First-principles data

r2SCAN+rVV10 predicts that the (110) surface of MgCd3S4 (P-43m) (ending in MgCdS2 over Cd2S2, from the bulk band edges) has a surface ionisation energy of 6.41 eV.
r²SCAN predicts that Rb3AgCd2F9 (P-3m1) has a ρλ product along the least favorable axis of 413 ×10⁻¹⁶ Ω m² and a degree of spin polarization of the current of -100 %.
r²SCAN predicts that EuB4O7 (Pmn21) (at 600 K) has a grain-interior phonon thermal conductivity parallel to a at 100 nm grain size of 4.3 W/mK, a lattice thermal conductivity along the b axis within a single 100 nm grain of 5.5 W/mK and a phonon thermal conductivity in the c direction inside one 100 nm grain of 5.4 W/mK.
r²SCAN gives a (010)-oriented surface of orthorhombic ErZn2 (#74) a surface energy per unit area of 1.40 J/m².
r²SCAN gives orthorhombic NiRhY2 (#38) a plasma energy of 3.94 eV, a r.m.s. Fermi speed of 4.82 ×10⁵ m/s, a ρ0λ product of 15.9 ×10⁻¹⁶ Ω m², a lowest Drude plasma frequency of 3.31 eV, a largest intraband plasma frequency of 4.34 eV and a product of resistivity and electron mean free path along the most favourable axis of 13.6 ×10⁻¹⁶ Ω m².
r²SCAN gives hexagonal NiGaCm3S7 (#173) a Ga quadrupolar coupling constant CQ (absolute value) of 0.501 MHz and a highest Ga NQR frequency of 0.254 MHz.
RPA@PBEsol predicts that cubic AlCo4Si3 (#229) (remark: doubtful: it includes the strain energy of another functional's geometry) has an alloy formation enthalpy from the Pm-3m parent compounds CoSi and CoAl of -50.70 meV/atom.
r2SCAN with HSE06 band edges predicts that Zr(Lu) in thortveitite-type lutetium disilicate (in the growth that favours it most) has an E_f(q = +1, EF = E_VBM) of -3.79 eV, an E_f(q = 0, EF = E_VBM) of 1.46 eV and an E_f(q = -1, EF = E_VBM) of 8.10 eV.
r²SCAN gives tetragonal F10IrRb4 (#87) a Rb 4p electron count per atom (filled states) of 6.0, a normalized first moment of the occupied Rb 4p projected density of states about EF of -7.60 eV, an Ir 5d electron count per atom (filled states) of 6.1, a normalized first moment of the occupied Ir 5d projected density of states about EF of -4.10 eV, a F 2p electron count per atom (filled states) of 5.6 and a normalized first moment of the occupied F 2p projected density of states about EF of -2.33 eV.
r2SCAN+rVV10 gives BaNdAgS3 (Cmcm) an electron DOS effective mass of 0.76 m_e, an effective density of states at the conduction band edge at 300 K of 1.6e+19 cm^-3, an energy difference between the first and second conduction bands of 0.34 eV, an effective mass (holes) of 0.90 m_e, a density of states effective mass of holes of 0.99 m_e and an effective DOS Nv (T = 300 K) of 2.5e+19 cm^-3.
r²SCAN predicts that tetragonal GaMgSrZn2 (#107) has a CIELAB lightness of 82, a CIELAB a* of 2, a CIE b* of 6 and a C* of 6.
HSE predicts that orthorhombic F7KSc2 (#65) has a computed minimum direct band gap of 8.39 eV and a computed Eg (with SOC) of 8.34 eV.
r²SCAN gives RaPb(SO4)2 (Pmc21) a Bader partial charge averaged over Ra sites of 1.75 e, a Bader partial charge averaged over Pb sites of 1.61 e, a Bader partial charge averaged over S sites of 4.05 e and a Bader partial charge averaged over O sites of -1.43 e.
PET-OMAD-S (machine-learned potential) gives rhombohedral CdGa4Sb4Te (#160) a lowest optical phonon frequency at Γ (imaginary shown as negative) of 27.21 cm-1, an isotropic average of the lattice thermal conductivity tensor at 300 K of 7.565 W/mK, an in-plane (⊥ c) lattice thermal conductivity at 300 K of 8.764 W/mK, a c-axis phonon thermal conductivity κph at T = 300 K of 5.166 W/mK and an average κL at 300 K (isotopically pure) of 7.696 W/mK.
r²SCAN gives cubic Hf2MgS4 (#227) a minimum ħω_p over polarizations of 3.39 eV, a ratio of the second-largest to the largest principal plasma energy of 1, a solar absorption efficiency of a flat surface of 59 %, a visible light transmission (VLT) at 10 nm film thickness of 89 %, a plasmonic quality factor −ε1/ε2 at 633 nm of 0.00 and a reflectance at 633 nm of 3 %.
r²SCAN gives tetragonal Hf2NiZr (#123) a ρλ product along the least favorable axis of 12.3 ×10⁻¹⁶ Ω m².